DFT results

BrHORb<sub>2</sub> (No. 11), vacancy on the oxygen sublattice
functional: r2SCAN+rVV10 with HSE06 band edges
remark: further charges may be stable
(2+/0) CTL above the VBM: 1.57 eV
(2+/0) CTL below the CBM: 3.48 eV

neodymium bismuth oxide Nd<sub>2</sub>BiO<sub>2</sub> (No. 164)
functional: r2SCAN+rVV10
remark: 4f moments left out
net magnetization: 0.00 μB per atom

Li<sub>4</sub>Mn<sub>3</sub>O<sub>16</sub>Sn<sub>2</sub>Ti<sub>3</sub> (No. 8)
functional: r2SCAN+U
theoretical energy gap: 0.46 eV

copper cobalt chromium oxide CuCo<sub>2</sub>CrO<sub>4</sub> (No. 12), +0.8% equibiaxial strain in (001)
functional: PET-OMat-S (machine-learned potential)
atomic volume: 10.6 Å³/atom